DFT results

Holes in Tl2P2S6 [Immm] was studied in r2SCAN + spin-orbit coupling, where its highest power factor over relaxation time (300 K) equals 16 ×10¹⁰ W/(m K² s), its highest power factor over relaxation time (600 K) equals 29 ×10¹⁰ W/(m K² s) and its highest power factor over relaxation time (900 K) equals 33 ×10¹⁰ W/(m K² s).